r2SCAN+rVV10 predicts that C3H5N4NaO6 in P21/c has a m*h,a of 1.1 m_e.
r2SCAN gives BaGeOF4 in Pbcm an effective mass of holes in the c direction of 0.68 m_e and a hole mass along the b-axis of 28 m_e.
r2SCAN gives Ba2IF3 in P-3m1 an in-plane (ab) hole effective mass of 1.3 m_e.
r2SCAN predicts that Li3PtRh3O8 in R-3m has an in-plane (ab) hole effective mass of 4.7 m_e and an effective mass of holes in the c direction of 7.5 m_e.
r2SCAN+rVV10 gives Ba6Sn7S20 in C2/c a hole eff. mass (17° from [10−1]) of 1.4 m_e, a hole mass along the b-axis of 4.2 m_e and a hole eff. mass (13° from [101]) of 4.8 m_e.
r2SCAN gives AcIrH4 in C2/c a hole eff. mass (10° from [10−1]) of 1.1 m_e, a hole mass along the b-axis of 4.8 m_e and a hole eff. mass (6° from [101]) of 5.7 m_e.
r2SCAN predicts that LaAlIrO6 in P-31c has an in-plane (ab) hole effective mass of 3.9 m_e and an effective mass of holes in the c direction of 2.9 m_e.
r2SCAN+rVV10 predicts that Sr2CuO2ICl in I4mm has an in-plane (ab) hole effective mass of 0.40 m_e.
r2SCAN predicts that Cu3Ti2Nb2O12 in C2/m has an effective hole mass along a direction tilted 2° from the c axis of 1.5 m_e, an effective mass of holes at 2° to the bc-plane normal of 3.2 m_e and a hole mass along the b-axis of 8.0 m_e.
r2SCAN predicts that RaLaZnRuO6 in Cm has an effective mass of holes at 10° to the bc-plane normal of 7.0 m_e, a hole mass along the b-axis of 10 m_e and an effective hole mass along a direction tilted 10° from the c axis of 12 m_e.
r2SCAN+rVV10 predicts that BiInS3 in P21/m has a hole mass along the b-axis of 0.74 m_e, an effective hole mass along a direction tilted 7° from the c axis of 0.91 m_e and an effective mass of holes at 7° to the bc-plane normal of 2.7 m_e.
r2SCAN+rVV10 predicts that C17H15N3 in P-1 has a valence-band hole effective mass at an angle of 12° to a of 12 m_e, an effective hole mass along a direction tilted 12° from the c axis of 20 m_e and a hole mass 13° off the (010) normal of 25 m_e.
r2SCAN predicts that ordered Cs0.8K0.2F in I4/m has an in-plane (ab) hole effective mass of 12 m_e and an effective mass of holes in the c direction of 1.1 m_e.
r2SCAN gives Sn6NbOF15 in Cc an effective mass of holes in the c direction of 1.8 m_e, a m*h,a of 7.5 m_e and a hole mass along the b-axis of 27 m_e.
r2SCAN predicts that RaGa(BO3)F2 in P63/m has an in-plane (ab) hole effective mass of 2.6 m_e.
r2SCAN+U predicts that II-NaFeP2O7 has an effective mass of holes in the c direction of 2.1 m_e, a hole mass along the b-axis of 9.9 m_e and a hole effective mass along a* of 38 m_e.
r2SCAN+rVV10 gives S in P212121 a hole mass along the b-axis of 1.0 m_e, a m*h,a of 3.8 m_e and an effective mass of holes in the c direction of 4.0 m_e.
r2SCAN+rVV10 predicts that K2CaZr(C2O4)4·8H2O in I-4 has an in-plane (ab) hole effective mass of 4.9 m_e and an effective mass of holes in the c direction of 30 m_e.
r2SCAN+rVV10 gives TlPrIn2I6 in R3 an in-plane (ab) hole effective mass of 0.96 m_e and an effective mass of holes in the c direction of 3.1 m_e.
r2SCAN+rVV10 gives C14H11N3S2 in P-1 a hole eff. mass (9° from [1−10]) of 3.2 m_e and a hole eff. mass (3° from [110]) of 7.9 m_e.
r2SCAN+U+rVV10 predicts that RbZnVCl6 in C2 has a hole mass along the b-axis of 9.6 m_e and a valence-band hole effective mass at an angle of 5° to a of 26 m_e.
r2SCAN predicts that Pb2B2S5 in P41212 has an in-plane (ab) hole effective mass of 1.1 m_e and an effective mass of holes in the c direction of 5.5 m_e.
r2SCAN+rVV10 predicts that Li2CeCl6 in P-31c has an in-plane (ab) hole effective mass of 15 m_e and an effective mass of holes in the c direction of 1.8 m_e.
r2SCAN+U predicts that ZrW4O12 in I4/mmm has an in-plane (ab) hole effective mass of 2.5 m_e and an effective mass of holes in the c direction of 14 m_e.
r2SCAN+rVV10 predicts that CsTmZnTe3 in Cmcm has a m*h,a of 0.18 m_e, an effective mass of holes in the c direction of 1.1 m_e and a hole mass along the b-axis of 2.6 m_e.
r2SCAN+rVV10 predicts that C15H12N2OS in P-1 has a valence-band hole effective mass at an angle of 8° to a of 2.1 m_e and a hole eff. mass (13° from [1−11]) of 4.2 m_e.
r2SCAN+rVV10 gives K2SrSnSe4 in I-42m an in-plane (ab) hole effective mass of 0.97 m_e and an effective mass of holes in the c direction of 4.8 m_e.
r2SCAN+rVV10 gives BiSbSe3 in Pnma a m*h,a of 0.78 m_e, an effective mass of holes in the c direction of 0.81 m_e and a hole mass along the b-axis of 0.99 m_e.
r2SCAN+rVV10 gives BaSeS3 in Pnma an effective mass of holes in the c direction of 0.82 m_e, a hole mass along the b-axis of 1.2 m_e and a m*h,a of 4.9 m_e.
r2SCAN gives ordered NaSe0.75S0.25 in P3m1 an in-plane (ab) hole effective mass of 3.1 m_e and an effective mass of holes in the c direction of 1.1 m_e.
r2SCAN gives Li2HfS3 in C2/m a hole mass along the b-axis of 0.77 m_e, a m*h,a of 0.80 m_e and a mh* (⊥ ab plane) of 1.1 m_e.
r2SCAN predicts that Gd3AuO6 in P-1 has an effective mass of holes at 3° to the ab-plane normal of 1.8 m_e, a hole mass along the b-axis of 2.2 m_e and a valence-band hole effective mass at an angle of 3° to a of 5.8 m_e.